Computed values

We ran PET-OMAD-S (machine-learned potential) on Li2S (Pnma) and found that its unit cell volume (Z = 4) is 168.5 Å³.